First-principles data

Formula; Space group; Theory; Result
Cd2 S1 Se1; #160; Boltzmann equation in r2SCAN+rVV10; "proportion of κ_L due to wave-like phonon tunnelling at 300 K (Boltzmann equation, r2SCAN) 1.00 %; max-to-min anisotropy ratio of the phonon thermal conductivity at 300 K from r²SCAN BTE calculations 1.01; 300 K lattice thermal conductivity (LTC) in the lowest-κ direction from r2SCAN Boltzmann transport calculations 5.94 W m-1 K-1; average relative linewidth ⟨Γ/ω⟩ at 300 K from the r2SCAN phonon Boltzmann equation 1.90 %; κ_l,avg (300 K, phonon BTE, r2SCAN) 5.96 W m-1 K-1"
Mg3 Mo1 O6; #146; Boltzmann equation in r2SCAN; "proportion of κ_L due to wave-like phonon tunnelling at 300 K (Boltzmann equation, r2SCAN) 7.01 %; r2SCAN anisotropy ratio (max/min) of the lattice thermal conductivity κ_L at 300 K 1.1; minimum over directions of the r2SCAN lattice thermal conductivity (LTC) at 300 K 6.13 W m-1 K-1; average frequency-normalised phonon broadening at 300 K at the r2SCAN level 2.0 %; κ_l,avg (300 K, phonon BTE, r2SCAN) 6.53 W m-1 K-1"
PrRhBr; P-3m1; Boltzmann equation in r2SCAN+rVV10; "proportion of κ_L due to wave-like phonon tunnelling at 300 K (Boltzmann equation, r2SCAN) 1.72 %; average relative linewidth ⟨Γ/ω⟩ at 300 K from the r2SCAN phonon Boltzmann equation 1.38 %"